crystal  space group  system  method  remark  cleavage energy [J/m2]
MnReS$_4$  P-1  isolated sheet, 2 layers  PBE+D3(BJ)  doubtful  0.47
ordered Zr$_{0.5}$Ti$_{0.5}$Se$_2$  P2/m  isolated sheet, 3 layers  LDA  doubtful: it includes the strain energy of another functional's geometry  0.31
1T-FeCl2  P-3m1  sheet, 2 layers  rev-vdW-DF2  -  0.25
BiSbTe$_3$  R3m  isolated sheet, 3 layers  PBEsol+D3(BJ)  doubtful: it includes the strain energy of another functional's geometry  0.73
Sn2AsBr  Pmn21  sheet, 2 layers  rev-vdW-DF2  -  0.29
ordered In$_{0.5}$Ga$_{0.5}$Se  Cm  isolated sheet, 2 layers  SevenNet-0+D3(BJ) (machine-learned potential)  -  0.29
BiSb$_3$Se$_3$Te$_3$  Cm  isolated sheet, 2 layers  PBE+D3(BJ)  -  0.44
WSSe  R3m  sheet, 4 layers  LDA  -  0.27
1T-SnSe$_2$  P-3m1  isolated sheet, 4 layers  PET-OMat-S+D3(BJ) (machine-learned potential)  -  0.39
CuSnO$_2$  P4mm  isolated sheet, 2 layers  PBE+D3(BJ)  doubtful  0.43
GaSe  P-6m2  isolated sheet, 2 layers  PET-MAD-S 1.6+D3(BJ) (machine-learned potential)  -  0.32
WMoS$_2$Se$_2$  Pm  isolated sheet, 2 layers  PBE+D3(BJ)  -  0.60